Calculated properties

1. triclinic Tl₄CsClF₄ (P1̄, #2): r²SCAN+rVV10 magnetic moment 0.0 μB/atom
2. TlSbO3 (Fd-3m): r²SCAN, averaged at 300 K mean hole mass 2.46 mₑ
3. vacancy-ordered double perovskite Rb2ZrCl6 (Fm-3m), on the lattice of Rb2TiCl6: GGA-PBE (remark: doubtful) hole mass (harmonic mean over directions) 1.489 m_e
4. tetragonal perovskite lead titanate, ε_biax = -1% in the (001) plane: r2SCAN meta-GGA (remark: doubtful) electron effective mass 0.95 m_e
5. rhombohedral Bi₃Sb₅ (R3m, #160): PBE+D3 calculated band gap 0.0 eV
6. Ca(O2)2 (I4/mmm): r2SCAN meta-GGA magnetic moment 0.4 μB/atom
7. tetragonal SnMg₄Ge (P4/mmm, #123): PET-OMAD-S (machine-learned potential) volume 23 Å³/atom
8. tetragonal Al₂InPAs₂ (I4̄m2, #119), ε_biax = +0.75% in the (001) plane: DFT-LDA volume 23 Å³/atom
9. cubic Sn₃Mg₈Ge (Pm3̄m, #221): PET-OMAD-S (machine-learned potential) formation energy -0.2 eV/atom
10. monoclinic SrLi₃GeN₂ (P2₁/m, #11), wavelength: 633, thickness: 10: r²SCAN+rVV10, for the best-conducting or the mean polarisation energy of the lowest plasmon for the best-conducting or the mean polarisation 2.14 eV, photon energy at which transitions between bands give an ε2 of 1 for the best-conducting or the mean polarisation 2.94 eV
11. rhombohedral BaCsF₃ (R3̄, #148): r2SCAN meta-GGA formation energy -3.6 eV/atom
12. Mg2ZnO3 (Immm), (001) surface, 4.5 Å film: SevenNet-0 (machine-learned potential) surface energy 2.2 J/m2
13. trigonal HfRb₂Br₆ (P3̄m1, #164): DD-r²SCANH with spin-orbit coupling excess of the least direct gap over the band gap by DD-r2SCANH 0.00 eV
14. cubic Zn₃PF₃ (Pm3̄m, #221): r2SCAN meta-GGA magnetic moment 0.0 μB/atom
15. TaMo3 (Fm-3m): GGA-PBEsol density of states within about 0.4 eV of the Fermi level 0.498 states/eV per atom, shear modulus (Hill average) 115.5 GPa, Young's modulus (Hill average) 302.6 GPa, highest zone-centre vibration of the computed cell 237.7 cm⁻¹, energy of mixing from Mo and Ta in the Im-3m structure -116.0 meV/atom, Poisson's ratio (Hill average) 0.310
16. cubic Laves phase yttrium dialuminide: WC volume 20 Å³/atom
17. hexagonal hafnium nitride (P6₃/mmc, #194): r2SCAN meta-GGA density of states within about 0.2 eV of the Fermi level 0.250 states/eV per atom
18. tetragonal lanthanum oxychloride (P4/nmm, #129), at a pressure of 1.5 GPa: GGA-PBEsol (remark: doubtful) hole mass (harmonic mean over directions) 1.469 m_e
19. rock-salt TaC (Fm-3m), -0.8% biaxial strain in the (001) plane: r2SCAN meta-GGA lowest optical phonon at the zone centre (negative if imaginary) 525.2 cm⁻¹
20. monoclinic TiMnI₅ (C2/m, #12): r²SCAN+U+rVV10 (remark: the magnetic order is undecided) largest atomic moment 4.60 μB, magnetisation 0.28 T, lead of parallel spins over the best other order 0.0 meV per magnetic atom
21. wurtzite silicon carbide, ε_biax = +1% in the (101̄0) plane: GGA-PBEsol lattice constant c 5.098 Å, density 3.166 g/cm³, mean distance to the nearest neighbour 1.887 Å, shortest distance from Si to its first shell of neighbours 1.887 Å, longest distance from Si to its first shell of neighbours 1.913 Å, strain normal to the (10-10) plane -0.317 % [observed: unstrained SiC (2H wurtzite, P63mc): density 3.2 g/cm³ (single crystal, X-ray density, X-ray diffraction); unstrained SiC (α, wurtzite, P63mc): a = 3.081, c = 5.039 Å]
22. tetragonal zirconium difluoride (I4/mmm, #139): GGA-PBEsol calculated band gap 0.0 eV
23. orthorhombic Li₂KAs (Pmmn, #59): r²SCAN+rVV10 calculated band gap 1.2 eV
24. AgPO3 (P4122): GGA-PBE magnetic moment 0.0 μB/atom